Computed values

r2SCAN predicts that the (121) surface of HoNiO3 (space group Pnma) (ending in O over 4 O and Ho) has a surface energy σ of 1.84 J m⁻².
r2SCAN with HSE06 band edges gives a Br monovacancy (V_Br) in Bi1 Br1 O2 Sr1 (space group Cmcm, No. 63) (remark: further charges may be stable) a zero-phonon line (ZPL) for hole capture at q = 0 of 3.20 eV, a Franck–Condon relaxation energy on hole trapping by the 0 charge state of 0.49 eV, an average vibrational quantum for hole capture by a center of charge 0 of 40 meV, a lower bound to the Huang-Rhys S factor for hole capture at a centre in charge state 0 of 12.4, a classical barrier for nonradiative hole capture in charge state 0 of 3.73 eV and a peak photon energy emitted if hole capture by the 0 charge state is radiative of 2.71 eV.
r2SCAN+rVV10 predicts that Ba2 Bi2 Ge1 (space group P21/c, No. 14) has a bismuth 6s band centre (filled states only, valence band top at zero) of -10.44 eV, a Bi 6p orbital occupancy per atom of 4.3 and a bismuth 6p band centre (filled states only, valence band top at zero) of -1.69 eV.
r2SCAN shifted to the HSE06 gap predicts that CsNa3P4O12·4H2O (space group Imm2, No. 44) has a n_a(589 nm) of 1.51, a RI at 589 nm (along b) of 1.49 and an index of refraction for c-polarized light (589 nm) of 1.52.
r2SCAN gives ScNi5 on BeTe(001) a specific interface energy γ_i of 0.18 J m⁻².
r2SCAN predicts that SrO2 (space group P1) has a D_calc of 4.37 g cm⁻³, an E_hull (compound itself excluded from the hull) of 224 meV per atom and a cohesive energy per atom of 4.37 eV per atom. Experiment gives SrO2 (tetragonal, I4/mmm) a density of 4.78 g/cm³ (298 K).
r2SCAN gives B3 Ca1 H3 O7 (space group P21/c, No. 14) a single-crystal elastic constant C46 of -3.7 GPa.
PBEsol gives an As2 B4 P1 Sb1(010) slab (space group Cm, No. 8) (8.5 Å thin film) a surface electron affinity of 4.87 eV.
MPB, on r2SCAN with the gap of HSE06 gives Ag1 Cu1 Ga1 In1 Te4 (space group I-4, No. 82) a smallest distance between the centers of two waveguides for 1550 nm light of 1146 nm.
r2SCAN gives Ba3 Gd2 Mo1 O9 (space group C2/c, No. 15) an antiferromagnetic-to-paramagnetic transition temperature of 0.81 K, a magnetic transition temperature (MFA) of 1.4 K, a Weiss temperature θ_W of -0.75 K, a spin-wave bandwidth of 0.12 meV, a speed of the fastest magnons of 0.040 km s⁻¹ and a minimum spin-wave velocity of 0.02 km s⁻¹.
r2SCAN predicts that Ba1 Pd1 Rh1 Sb2 (space group P4/nmm, No. 129) has a palladium electric field gradient (V_zz) of 2.34 ×10²¹ V/m², a Pd quadrupolar asymmetry parameter η_Q of 0.00, a size of the Pd NMR quadrupolar coupling C_Q of 37.3 MHz and a highest Pd NQR frequency of 11.2 MHz.
r2SCAN gives Hf3 Y2 Zn2 (space group R3m, No. 160) an average interband dielectric loss factor ε″ over the 800–2500 nm band of 38.
r2SCAN+U predicts that Nb1 O4 Ti1 (space group C2/m, No. 12) has an average volume of titanium atoms by Bader partitioning of 8.2 Å3, an average volume of niobium atoms by Bader partitioning of 9.6 Å3 and an average volume of oxygen atoms by Bader partitioning of 14.9 Å3.
r2SCAN+U gives Ca1 F6 In1 V1 (space group P312, No. 149) a distance to the convex hull of 83 meV per atom and a D_calc of 3.33 g cm⁻³.
r2SCAN gives Mn1 Mo1 Nb6 (space group I4/mmm, No. 139) a shear modulus of 53.5 GPa, a Young's modulus of 145 GPa, a Poisson's ratio (μ) of 0.35, a D_calc of 8.63 g cm⁻³, an incompressibility K of 163 GPa and a universal anisotropy index A^U of 0.28.
PBEsol gives RbKCaSnO4 (space group P2/m) (+3% biaxial strain in the (001) plane) a lowest optical-branch frequency at the BZ center (negative for an imaginary mode) of 63.96 cm-1, a ⟨ε_∞⟩ of 3.804 and an orientationally averaged refractive index in the long-wavelength limit of 1.950.